Computed values

At the r2SCAN + SOC level, conduction-band electrons in Sr2Zn2As3 (space group C2/m) (remark: The undoped crystal's own electrons and holes change the coefficient by 10 μV/K or more up to 10¹⁹ per cm³ at 600 K and up to 10²⁰ at 900 K, and the second set's often at heavier doping and lower temperature too. Those values hang on the gap, and on giving electrons and holes the same relaxation time. r2SCAN usually makes a gap too narrow. HSE06 gives these bands a gap of 0.65 eV) shows a Seebeck coefficient α for a doping density of 1e+18/cm³ at 300 K of -422 μV K⁻¹, a Seebeck coefficient α for a doping density of 1e+19/cm³ at 300 K of -238 μV K⁻¹ and a Seebeck coefficient α for a doping density of 1e+20/cm³ at 300 K of -93 μV K⁻¹.

At the r2SCAN level, Hf2Pt9Al (space group P4/mmm) shows an average volume of hafnium atoms by Bader partitioning of 11.2 Å³, an average volume of platinum atoms by Bader partitioning of 17.7 Å³ and an average volume of aluminum atoms by Bader partitioning of 5.7 Å³.

At the r2SCAN level, InAlGa3PAs4 (space group Cm) shows a formation energy of -0.48 eV per atom.

According to r2SCAN with HSE06 band edges, V on Cu's site in YCuOSe (space group P4/nmm) (in the growth that favours it most) has an energy of formation for net charge +1 with the electron chemical potential at the VBM of 1.94 eV, an energy of formation for net charge 0 with the electron chemical potential at the VBM of 3.39 eV, an energy of formation for net charge -1 with the electron chemical potential at the VBM of 5.27 eV and an energy of formation for net charge -2 with the electron chemical potential at the VBM of 7.63 eV.